Simulation summary

r²SCAN predicts that Cu1 Ge2 Ir1 Sr1 (space group I-4m2, No. 119) has a density of states at the Fermi level with spin-orbit coupling of 0.44 per eV per atom.
r²SCAN+U predicts that Fe3 O24 P6 Sb1 (space group R3, No. 146) has a density of states at the Fermi level with spin-orbit coupling of 0.22 per eV per atom.
r²SCAN gives Ag5 Pt1 (space group P-62m, No. 189) a density of states at the Fermi level with spin-orbit coupling of 0.29 per eV per atom.
r²SCAN+rVV10 predicts that Hf1 Na3 Pu2 Se6 (space group C2/m, No. 12) has a density of states at the Fermi level with spin-orbit coupling of 0.52 per eV per atom.
r²SCAN gives Ni4 Pd1 Pt4 (space group I4/mmm, No. 139) a density of states at the Fermi level with spin-orbit coupling of 0.86 per eV per atom.
r²SCAN predicts that Ag1 Pd3 Pt2 (space group P4/mmm, No. 123) has a density of states at the Fermi level with spin-orbit coupling of 1.32 per eV per atom.
r²SCAN gives Au2 Fr2 Tl1 (space group C2/c, No. 15) a density of states at the Fermi level with spin-orbit coupling of 0.30 per eV per atom.
r²SCAN predicts that La3 Pt4 Si2 (space group C2/m, No. 12) has a density of states at the Fermi level with spin-orbit coupling of 0.51 per eV per atom and an atomisation energy per atom including spin-orbit effects of 5.81 eV atom⁻¹.
r²SCAN gives Ga4 Pt2 Rh1 Sr1 (space group R-3m, No. 166) a density of states at the Fermi level with spin-orbit coupling of 0.49 per eV per atom.
r²SCAN gives YNp2O6 (space group P-3m1) a density of states at the Fermi level with spin-orbit coupling of 0.75 per eV per atom.
r²SCAN+rVV10 gives Bi1 La2 Pd2 (space group P4/mbm, No. 127) a density of states at the Fermi level with spin-orbit coupling of 0.71 per eV per atom.
r²SCAN gives Ba2 Cu2 Ir1 O6 (space group R-3m, No. 166) a density of states at the Fermi level with spin-orbit coupling of 0.29 per eV per atom.